| Crystal | Symmetry | System | Theory | Remark | Result |
|---|---|---|---|---|---|
| ordered Ga₀.₅Al₁.₅O₃ | R3̄ | point defect v_O, 18f site at (0.0, 0.31, 0.13) | r²SCAN with HSE06 band edges | further charges may be stable | emission bandwidth at room temperature for hole capture by a center of charge +1 0.81 eV |
| LiAsF₆ | R3̄ | point defect Liᵢ | r²SCAN with HSE06 band edges | further charges may be stable | emission bandwidth at room temperature for hole capture by a center of charge 0 1.00 eV |
| orthorhombic perovskite PrInO₃ | - | point defect v_Pr | r²SCAN with HSE06 band edges | - | free-to-bound emission linewidth at room temperature (electron capture in charge state -2) 0.60 eV |
| Lu₄Hf₃O₁₂ | P1̄ | point defect v_O, Wyckoff position 2i (0.17, 0.43, 0.57) | r²SCAN with HSE06 band edges | further charges may be stable | emission bandwidth at room temperature for hole capture by a center of charge +1 0.69 eV |
| MgInAlTe4 | I-4 | Zn on In's site | r²SCAN+rVV10 with HSE06 band edges | further charges may be stable | free-to-bound emission linewidth at room temperature (electron capture in charge state 0) 0.39 eV |
| HgCd3Te4 | P-43m | Fe on Cd's site | r²SCAN+rVV10 with HSE06 band edges | - | free-to-bound emission linewidth at room temperature (electron capture in charge state +1) 0.21 eV |
| ordered Sr₀.₈Ca₀.₂O | I4/m | point defect v_O, 2b position, fractional coordinates 0, 0, 0.5 | r²SCAN with HSE06 band edges | further charges may be stable | free-to-bound emission linewidth at room temperature (electron capture in charge state +2) 0.55 eV |
| K₅Na₃Mo₄O₁₆ | P1 | point defect Nd_Na, Wyck. 1a, frac. coords. 0.72 0.38 0.59 | r²SCAN with HSE06 band edges | further charges may be stable | emission bandwidth at room temperature for hole capture by a center of charge +1 0.46 eV |
| LaNbO4 | I41/a | La vacancy | r²SCAN with HSE06 band edges | further charges may be stable | free-to-bound emission linewidth at room temperature (electron capture in charge state -2) 0.66 eV |
| La4N2Se3 | C2/c | Se vacancy, site 4e at 0 0.4 0.25 | r²SCAN+rVV10 with HSE06 band edges | further charges may be stable | emission bandwidth at room temperature for hole capture by a center of charge +1 0.36 eV |
| Ca₂BiVO₆ | Cmc2₁ | point defect Si_V | r²SCAN with HSE06 band edges | further charges may be stable | free-to-bound emission linewidth at room temperature (electron capture in charge state 0) 0.73 eV |
| β-Sr₂SiO₄ | P2₁/c | point defect v_O, atomic position 4e: 0.15, 0.68, 0.64 | r²SCAN with HSE06 band edges | further charges may be stable | emission bandwidth at room temperature for hole capture by a center of charge 0 0.76 eV |
| Na₄PbO₄ | P1̄ | point defect v_O, Wyckoff position 2i (0.01, 0.69, 0.62) | r²SCAN with HSE06 band edges | further charges may be stable | emission bandwidth at room temperature for hole capture by a center of charge 0 0.49 eV |
| cubic Sc₂O₃ | Ia3̄ | point defect H_O | DD-RSH-CAM | - | emission bandwidth at room temperature for hole capture by a center of charge 0 0.69 eV |
| orthorhombic MgGeN₂ | - | point defect Ge_Mg | r²SCAN with HSE06 band edges | further charges may be stable | emission bandwidth at room temperature for hole capture by a center of charge 0 0.63 eV |
| rutile HfO₂ | P4₂/mnm | point defect v_O | r²SCAN with HSE06 band edges | further charges may be stable | emission bandwidth at room temperature for hole capture by a center of charge +1 0.64 eV |
| Si2(CN2)N2 | Aea2 | interstitial Mo | r²SCAN with HSE06 band edges | - | free-to-bound emission linewidth at room temperature (electron capture in charge state +1) 0.72 eV |
| Ba₅Re₃O₁₅Cl | P6₃cm | point defect Clᵢ | r²SCAN with HSE06 band edges | - | free-to-bound emission linewidth at room temperature (electron capture in charge state 0) 0.58 eV |
| Li3Zn2SbO6 | C2/m | Zn vacancy | r²SCAN with HSE06 band edges | further charges may be stable | free-to-bound emission linewidth at room temperature (electron capture in charge state -1) 0.73 eV |
| LiTaF6 | R-3 | Li vacancy | r²SCAN with HSE06 band edges | - | free-to-bound emission linewidth at room temperature (electron capture in charge state 0) 1.00 eV |
| SrAgSF | P4/nmm | S vacancy | r²SCAN with HSE06 band edges | further charges may be stable; The perfect crystal gains by a distortion that a defect or a carrier set off in another calculation, so it is probably unstable at 0 K, and these numbers are for the undistorted form | free-to-bound emission linewidth at room temperature (electron capture in charge state +1) 0.42 eV |
| MgZn4S5 | P3m1 | S vacancy, site 1a at 0 0 0.13 | r²SCAN with HSE06 band edges | - | free-to-bound emission linewidth at room temperature (electron capture in charge state +1) 0.59 eV |
| ordered Ga₀.₂₅Al₀.₇₅N | Pm | point defect Nᵢ | r²SCAN with HSE06 band edges | - | free-to-bound emission linewidth at room temperature (electron capture in charge state 0) 0.70 eV |
| γ-TaON | - | point defect Co_Ta, Wyckoff position 4i (0.19, 0, 0.8) | r²SCAN with HSE06 band edges | - | free-to-bound emission linewidth at room temperature (electron capture in charge state -1) 0.51 eV |
| ErBi2O4Cl | P4/mmm | Sn on Bi's site | r²SCAN with HSE06 band edges | - | emission bandwidth at room temperature for hole capture by a center of charge -1 0.55 eV |
| SrAl₂S₄ | Fddd | point defect Mg_Al, Wyckoff position 32h (0.08, 0.3, 0.25) | r²SCAN with HSE06 band edges | further charges may be stable | free-to-bound emission linewidth at room temperature (electron capture in charge state 0) 0.52 eV |
| ordered Sr₀.₅Ca₀.₅O | I4₁/amd | point defect Li_Sr | r²SCAN with HSE06 band edges | further charges may be stable | free-to-bound emission linewidth at room temperature (electron capture in charge state 0) 0.59 eV |
| SrLaMgTaO₆ | Pc | point defect Ca_La | r²SCAN with HSE06 band edges | - | free-to-bound emission linewidth at room temperature (electron capture in charge state 0) 0.73 eV |
| Ba₃TiS₅ | I4/mcm | point defect v_Ba, Wyckoff position 8h (0.16, 0.66, 0) | r²SCAN+rVV10 with HSE06 band edges | further charges may be stable | free-to-bound emission linewidth at room temperature (electron capture in charge state -1) 0.31 eV |
| InAl2Sb3 | Cc | Sb on In's site | r²SCAN+rVV10 with HSE06 band edges | further charges may be stable | free-to-bound emission linewidth at room temperature (electron capture in charge state +1) 0.19 eV |
| GeSiS4 | I-4 | Al on Ge's site | r²SCAN with HSE06 band edges | further charges may be stable | free-to-bound emission linewidth at room temperature (electron capture in charge state 0) 0.44 eV |
| akimotoite (MgSiO₃) | R3̄ | point defect Ni_Mg | r²SCAN with HSE06 band edges | - | emission bandwidth at room temperature for hole capture by a center of charge -1 0.77 eV |